Simulation summary

Task: estimate the r2SCAN+rVV10 result for Na6MnTe4 [P63mc].
Answer: calculated smallest direct band-gap energy E$_g$,dir 2.27 eV and calculated band gap including spin-orbit coupling 2.17 eV

Q: What does HSE06 hybrid DFT give for HgSn$_2$Br$_6$ [C2/m, monoclinic]?
A: The calculated smallest direct band-gap energy E$_g$,dir is 2.90 eV, the calculated band gap including spin-orbit coupling is 2.62 eV and the calculated minimum direct band gap with spin-orbit coupling is 2.88 eV.